Simulation summary

Q: What does r2SCAN give for zinc tetracyanonickelate(II) (ZnNi(CN)4) [P42/mcm]?
A: The zz component of the Zn electric-field-gradient tensor in its principal axis system is -0.79 ×10²¹ V/m², the electric field gradient asymmetry η at the zinc nucleus is 0.00, the absolute value of the nuclear quadrupole coupling constant of zinc is 2.34 MHz, the highest NQR transition frequency for Zn is 0.703 MHz, the zz component of the Ni electric-field-gradient tensor in its principal axis system is -5.08 ×10²¹ V/m² and the electric field gradient asymmetry η at the nickel nucleus is 0.01.

Q: What does r2SCAN give for Pa2O5H2 [Cmmm]?
A: The hole effective mass along c is 0.39 m0, the m*h,b is 1.4 m0 and the hole effective mass along the a axis is 2.0 m0.

Q: What does r2SCAN give for La2ScPt4Al3 [P-4m2]?
A: The absolute value of the nuclear quadrupole coupling constant of scandium is 18.9 MHz and the highest NQR transition frequency for Sc is 4.06 MHz.

Q: What does r2SCAN+U give for NiSc2B4O10 [P21/c]?
A: The net magnetic moment μ is 0.1 Bohr magnetons per atom.

Q: What does N12-SX give for In2TaNbO8 [P2] (-1.5% biaxial strain in the (010) plane)?
A: The calculated direct band gap is 5.375 eV.

Task: estimate the r2SCAN result for pyrochlore lanthanum hafnium oxide.
Answer: αe 6.60, αh 2.95, hole polaron binding energy 207 meV and average energy of the polar longitudinal-optic modes 68 meV

Task: estimate the PBEsol result for La2FeAlO6 [I4/m] (-1.5% biaxial strain in the (001) plane) (remark: not the ground state; doubtful: two programs disagree under PBEsol).
Answer: calculated electronic band gap 0.4 eV

Task: estimate the HSE06 result for the random-alloy phase of YxBi1−xVO4 (x = 0.875) [I41/amd].
Answer: calculated electronic band gap 4.2 eV